Q: What does DFT (r2SCAN) give for Ga3AlPd2Sc3 (space group P-6, no. 174)?
A: The crystallographic density D_x is 6.171 g/cm3, the average distance from each atom to its closest neighbor is 2.672 angstrom, the average distance d_avg from Ga to the 4 nearest atoms is 2.646 angstrom and the average distance d_avg from Al to the 4 nearest atoms is 2.711 angstrom.